r2SCAN+U predicts that Ba3CuRu2O9 (space group C2/m) has a unit cell volume of 393.0 Å³ and a number of atoms in the cell of 30.
DFT (PBE) gives HfZrO4 (space group Cmmm) a unit-cell volume of 154.6 Å³, a number of atoms in the cell of 12 and a volume per atom of 12.88 Å³.
r2SCAN meta-GGA predicts that Ag2AlS3 (space group Imm2) has a unit cell volume (12 atoms) of 260.6 Å³.
r2SCAN meta-GGA gives FeWB (space group P-62m) a unit cell volume of 93.78 Å³ and a number of formula units Z of 3.
rev-vdW-DF2 predicts that Bi2CuLiO2S2 (space group P-4m2) has a unit cell volume (8 atoms) of 129.3 Å³.
PET-MAD-S 1.6 (machine-learned potential) gives ZrBa2GeO6 (space group Fm-3m) a unit cell volume (40 atoms) of 529.4 Å³.
r2SCAN+rVV10 gives Sc6CoSb2 (space group P-62m) a volume of the unit cell of 195.3 Å³, a number of formula units Z of 1 and a volume per atom of 21.70 Å³.
r2SCAN+rVV10 predicts that CuY5Te4 (space group I4/m) has a volume of the unit cell (Z = 2) of 560.6 Å³.
r2SCAN meta-GGA predicts that Ga2ZrSc2 (space group P4/mbm) has a unit cell volume of 202.2 Å³ and a number of atoms in the cell of 10.
DFT (PBEsol) gives alpha-B2O3 (space group P3_121) a cell volume (15 atoms) of 136.7 Å³.
r2SCAN meta-GGA gives Tb5Si3C (space group P63/mcm) a cell volume (Z = 2) of 403.9 Å³.
DFT (PBEsol) predicts that TaScBa2O6 (space group C2/m) has a cell volume (Z = 2) of 275.6 Å³.